Rh2CeB2C (I4/mmm) by DFT (r2SCAN) => K_0 206 GPa
AlScAg2O4 (P-3m1) by DFT (r2SCAN) => K_0 150 GPa
L12 Al3Hf by DFT (r2SCAN) => 5d-projected electron count per Hf site in the occupied bands 3.6, centroid of the occupied Hf 5d PDOS (E_F = 0) -2.99 eV, 3p-projected electron count per Al site in the occupied bands 2.1, centroid of the occupied Al 3p PDOS (E_F = 0) -4.29 eV
Eu2O2S (P-3m1) by DFT (r2SCAN) => average QTAIM atomic volume of Eu 16.0 Å³, average QTAIM atomic volume of O 14.4 Å³, average QTAIM atomic volume of S 27.2 Å³
LiAlGe(110)/NdAlO3(11-20) by r2SCAN+rVV10 with HSE06 band edges (remark: 4f levels left out) => valence-band edge of LiAlGe above that of NdAlO3 4.49 eV, conduction-band edge of LiAlGe above that of NdAlO3 -0.860 eV
CrRb2Cl5 (P4/mmm) by r2SCAN+U+rVV10 => m_e* 0.95 m_0
Ga5Au7La (Imm2) by DFT (r2SCAN) => D(E_F) with spin-orbit interaction 0.25 per eV per atom
ordered Mg0.5Cd0.5S (I-42d) by DFT (r2SCAN) (remark: signs depend on the cell's orientation) => ionic contribution to the clamped EO tensor element r63 -0.58 pm/V, ionic contribution to the clamped EO tensor element r41 -0.38 pm/V
BaCu2P4 (Fddd) by r2SCAN + SOC (remark: The undoped crystal's own electrons and holes change the coefficient by 10 μV/K or more up to 10²¹ per cm³ at 300 K, up to 10²¹ at 600 K and up to 10²¹ at 900 K, and the second set's often at heavier doping and lower temperature too. Those values, of which some even have their sign reversed, hang on the overlap, and on giving electrons and holes the same relaxation time. r2SCAN can close a real gap. HSE06 gives these bands no gap) => S_undoped(300 K) -1 μV K⁻¹, S_undoped(600 K) 1 μV K⁻¹, S_undoped(900 K) 1 μV K⁻¹
LiSbPo2 (C2/c) by r2SCAN+rVV10 => magnitude of e²qQ/h at the Sb site 130 MHz, Sb NQR frequency ν_NQR (highest line) 37.8 MHz, polonium electric field gradient (V_zz) 94.5 ×10²¹ V/m², Po-site field-gradient asymmetry parameter 0.85
PtSi (P63/mmc) by OFR2 => N(E) within ~0.2 eV of E_F 0.349 states/eV per atom, Fermi velocity averaged over the Fermi surface 8.840 10⁵ m/s
ZnOsHf2 (Fm-3m) by DFT (r2SCAN) => volume 18 Å^3/atom
Na2YCdF8 (Pmmm) by DFT (r2SCAN) => m(Cd) 0.10 μB
V8N(100)/NdOCl(001) contact by r2SCAN+rVV10 with HSE06 band edges (remark: this method failed a lab check: a barrier's change between two metals on one substrate; 4f levels left out) => n-type barrier height 1.61 eV, p-type barrier height 4.33 eV
MgNi2Pd8 (P-1) by DFT (r2SCAN) => magnetic moment per atom 0.3 μB/atom
Zn2HgCdS4 (I-42m) by hybrid DFT (HSE06) => calculated energy gap 2.0 eV